{"compound": "Li2CuSiO4", "space_group": "I-42m", "method": "DFT (r2SCAN)", "m* of holes parallel to the (001) plane [mₑ]": 9.5}
{"compound": "Ba3NiTa2O9", "space_group": "P-3m1", "method": "r2SCAN+U", "m* of holes parallel to the (001) plane [mₑ]": 1.3, "effective hole mass along the crystallographic c axis [mₑ]": 1.4}
{"compound": "K2Ca2US6", "space_group": "C2/m", "method": "r2SCAN+rVV10", "effective hole mass parallel to b [mₑ]": 2.0, "m_h at 10° to the (100) plane normal [mₑ]": 2.3, "hole effective mass at 10° from the c axis [mₑ]": 5.6}
{"compound": "Rb3NpS4", "space_group": "P2/c", "method": "r2SCAN+rVV10", "effective hole mass along the crystallographic c axis [mₑ]": 2.8}
{"compound": "Sr5NpN5", "space_group": "C2", "method": "DFT (r2SCAN)", "hole effective mass along [10−1] [mₑ]": 2.3, "effective mass of holes at an angle of 26° to [101] [mₑ]": 5.4, "effective hole mass parallel to b [mₑ]": 6.5}
{"compound": "sanbornite (BaSi2O5)", "method": "DFT (r2SCAN)", "effective hole mass parallel to b [mₑ]": 1.8, "m*_h,a [mₑ]": 11, "effective hole mass along the crystallographic c axis [mₑ]": 19}
{"compound": "RbCaCuCl4", "space_group": "P21/m", "method": "r2SCAN+rVV10", "effective hole mass parallel to b [mₑ]": 1.6, "hole effective mass at 3° from the a axis [mₑ]": 18}
{"compound": "NaAlTe2", "space_group": "I4/mcm", "method": "r2SCAN+rVV10", "m* of holes parallel to the (001) plane [mₑ]": 0.45, "effective hole mass along the crystallographic c axis [mₑ]": 1.4}
{"compound": "rutile (TiO2)", "experiment": "TiO2 (anatase, I41/amd): hole mass = 0.8 m_e (298 K)", "method": "DFT (r2SCAN)", "m* of holes parallel to the (001) plane [mₑ]": 1.9, "effective hole mass along the crystallographic c axis [mₑ]": 2.8}
{"compound": "Tl2Se3", "space_group": "C2/c", "method": "r2SCAN+rVV10", "effective hole mass parallel to b [mₑ]": 0.53, "hole effective mass at 2° from the c axis [mₑ]": 0.66, "m_h at 2° to the (100) plane normal [mₑ]": 3.0}
{"compound": "Rb2TlScF6", "space_group": "R-3", "method": "DFT (r2SCAN)", "m* of holes parallel to the (001) plane [mₑ]": 1.8, "effective hole mass along the crystallographic c axis [mₑ]": 2.1}
{"compound": "TlPa(BO3)2", "space_group": "C2/c", "method": "DFT (r2SCAN)", "hole effective mass at 3° from the c axis [mₑ]": 4.1, "m_h at 3° to the (100) plane normal [mₑ]": 4.5, "effective hole mass parallel to b [mₑ]": 6.8}